formula & space group & case & method & remark & result \\
\hline
CuAlSnTe4 & I-4 & - & PBEsol & - & frequency of the lowest Γ-point optical mode (negative values denote imaginary frequencies) 51.10 cm⁻¹ \\
Ga4Al4TeSe7 & P3m1 & -1% uniaxial strain along [11-20] & rVV10 & - & frequency of the lowest Γ-point optical mode (negative values denote imaginary frequencies) 12.90 cm⁻¹ \\
SrNiGa3 & I4mm & - & SevenNet-l3i5 (machine-learned potential) & - & frequency of the lowest Γ-point optical mode (negative values denote imaginary frequencies) 79.81 cm⁻¹ \\
4H hexagonal Ag & - & -1.2% uniaxial strain along [11-20] & LDA & - & frequency of the lowest Γ-point optical mode (negative values denote imaginary frequencies) 55.36 cm⁻¹ \\
Ru2CoAl4 & R-3m, #166 & +2% uniaxial strain along [11-20], other dimensions held & r2SCAN & - & frequency of the lowest Γ-point optical mode (negative values denote imaginary frequencies) 99.06 cm⁻¹ \\
La2FeZnO6 & R-3, #148 & at 10 GPa & r2SCAN & doubtful & frequency of the lowest Γ-point optical mode (negative values denote imaginary frequencies) 31.90 cm⁻¹ \\
ordered LiMg0.5Zn0.5Sb & P-4m2, #115 & - & PET-OMat-S (machine-learned potential) & - & frequency of the lowest Γ-point optical mode (negative values denote imaginary frequencies) 57.64 cm⁻¹; κl,avg (300 K) 3.163 W/(m·K); phonon thermal conductivity perpendicular to the c-axis at 300 K 3.288 W/(m·K); phonon thermal conductivity along the c-axis at 300 K 2.911 W/(m·K); isotropic average of the lattice thermal conductivity tensor at 300 K in the absence of isotopic disorder 3.214 W/(m·K) \\
Ni2SiO4 & Fd-3m, #227 & +1.6% biaxial strain in the (110) plane & Hartree-Fock & - & frequency of the lowest Γ-point optical mode (negative values denote imaginary frequencies) 149.2 cm⁻¹ \\
In5GaSe3S3 & Cm, #8 & - & MACE-MPA-0+D3(BJ) (machine-learned potential) & - & frequency of the lowest Γ-point optical mode (negative values denote imaginary frequencies) 48.55 cm⁻¹ \\
In3GaSe4 & R3m & +1.5% biaxial strain in the (0001) plane & r²SCAN+D3(BJ) & - & frequency of the lowest Γ-point optical mode (negative values denote imaginary frequencies) 18.10 cm⁻¹ \\
MnAg2AuS4 & I-42m, #121 & - & r2SCAN & - & frequency of the lowest Γ-point optical mode (negative values denote imaginary frequencies) -44.24 cm⁻¹ \\
LuPtP & P-6m2, #187 & - & HSE06 & - & frequency of the lowest Γ-point optical mode (negative values denote imaginary frequencies) 60.47 cm⁻¹ \\